DFT results

compound; space group; experiment; functional; result
Na2Sr2TeS4; C2/m; -; DFT-r2SCAN; "calculated density 3.30 g cm⁻³; decomposition energy ΔE_d (compound minus competing phases) 130 meV per atom; cohesion energy 3.66 eV per atom"
Na3VTe4; P-43m; -; DFT-PBE; "calculated density 2.39 g cm⁻³; decomposition energy ΔE_d (compound minus competing phases) 97 meV per atom; cohesion energy 2.84 eV per atom"
Ba[BO(OH)2]2; C2/m; -; DFT-r2SCAN; "calculated density 3.02 g cm⁻³; decomposition energy ΔE_d (compound minus competing phases) 32 meV per atom; cohesion energy 5.18 eV per atom"
AgHg2Te2I; Cm; -; DFT-r2SCAN; "calculated density 6.88 g cm⁻³; decomposition energy ΔE_d (compound minus competing phases) 16 meV per atom; cohesion energy 1.83 eV per atom"
cobalt(IV) oxide; Pnnm; -; r²SCAN+rVV10; "calculated density 6.02 g cm⁻³; cohesion energy 4.75 eV per atom; total density of states (TDOS) at E_F 0.131 per eV per atom"
Th2Sb; I4/mcm; -; DFT-r2SCAN; "calculated density 10.43 g cm⁻³; decomposition energy ΔE_d (compound minus competing phases) 56 meV per atom; cohesion energy 5.49 eV per atom; total density of states (TDOS) at E_F 0.76 per eV per atom"
YSnP2; P4/nmm; -; DFT-r2SCAN; "calculated density 4.88 g cm⁻³; cohesion energy 4.39 eV per atom; total density of states (TDOS) at E_F 0.16 per eV per atom"
CaKrCl2; R-3m; -; r²SCAN+rVV10; "calculated density 2.53 g cm⁻³; cohesion energy 3.32 eV per atom"
dilithium selenide; Pnma; Li2Se (fluorite, Fm-3m): density = 2.83 g/cm³ (X-ray); r²SCAN+D4; calculated density 3.11 g cm⁻³
MoSi2-type Ti2Zn; -; -; DFT-r2SCAN; "calculated density 5.55 g cm⁻³; decomposition energy ΔE_d (compound minus competing phases) -5 meV per atom; cohesion energy 3.79 eV per atom; total density of states (TDOS) at E_F 0.90 per eV per atom"
Zr3BeSi3; Imm2; -; DFT-r2SCAN; "calculated density 5.32 g cm⁻³; decomposition energy ΔE_d (compound minus competing phases) 46 meV per atom; cohesion energy 5.83 eV per atom; total density of states (TDOS) at E_F 0.20 per eV per atom"
Hf2ON2; Pnma; -; r²SCAN+rVV10; "calculated density 12.23 g cm⁻³; decomposition energy ΔE_d (compound minus competing phases) 87 meV per atom; cohesion energy 7.61 eV per atom"
RbCrO3F; Cc; -; DFT-r2SCAN; "calculated density 3.19 g cm⁻³; decomposition energy ΔE_d (compound minus competing phases) -3 meV per atom; cohesion energy 4.47 eV per atom"
PbCdSe2; R-3m; -; r²SCAN+rVV10; "calculated density 7.73 g cm⁻³; decomposition energy ΔE_d (compound minus competing phases) 36 meV per atom; cohesion energy 3.12 eV per atom"
LiCoSi; P4/nmm; -; DFT-r2SCAN; "calculated density 3.71 g cm⁻³; cohesion energy 3.96 eV per atom; total density of states (TDOS) at E_F 0.247 per eV per atom"
Lu2Au2In; P42/mnm; -; DFT-r2SCAN; "calculated density 12.91 g cm⁻³; decomposition energy ΔE_d (compound minus competing phases) -14 meV per atom; cohesion energy 4.45 eV per atom; total density of states (TDOS) at E_F 0.49 per eV per atom"